| Compound | Symmetry | System | Method | Remark | Result |
|---|---|---|---|---|---|
| orthorhombic TaMn2Co3 | Cmmm | - | r2SCAN meta-GGA | - | magnitude of the Ta spin magnetic moment with spin-orbit coupling 0.26 μB; magnitude of the Co spin magnetic moment with spin-orbit coupling 1.33 μB; spin contribution to the total magnetic moment with SOC 10.04 μB per formula unit |
| orthorhombic Cd3Zn2TeSe4 | Imm2 | - | r2SCAN with spin–orbit coupling | The undoped crystal's own electrons and holes change the coefficient by 10 μV/K or more up to 10¹⁸ per cm³ at 900 K, and the second set's often at heavier doping and lower temperature too. Those values hang on the gap, and on giving electrons and holes the same relaxation time. r2SCAN usually makes a gap too narrow. HSE06 gives these bands a gap of 1.21 eV | Seebeck coefficient α at 600 K without doping -426 uV/K; Seebeck coefficient α at 900 K without doping -292 uV/K |
| PbSnO3/BaZr0.75Sn0.25O3 interface on a (001) BaZr0.75Sn0.25O3 substrate | - | - | a dielectric-dependent hybrid with spin–orbit coupling | - | VBM of the first layer relative to the second layer 0.748 eV; theoretical energy gap of the first layer 2.830 eV; theoretical energy gap of the second layer 5.434 eV |
| BaMg6Al3 | P21/c | - | r2SCAN meta-GGA | - | average Ba Bader charge 1.03 e; average Mg Bader charge 0.92 e; average Al Bader charge -2.19 e |
| monoclinic Y2CoPdO6 | P21/c | at 600 K | r2SCAN+U | - | phonon frequency below which 50% of the heat is carried 67 cm-1; phonon frequency below which 90% of the heat is carried 233 cm-1 |
| orthorhombic YMoO3 | Pnma | - | r2SCAN+U and HSE06 | - | static dielectric constant κ 18.8 |
| monoclinic NH4SbCl6 | C2/c | - | HSE06 hybrid DFT | - | theoretical energy gap 3.41 eV |
| glassy Si–N (88 at.% Si and 12 at.% N, 2.424 g/cm3) | - | - | r2SCAN+rVV10 | a learned potential made the glass | pressure 0.3 GPa |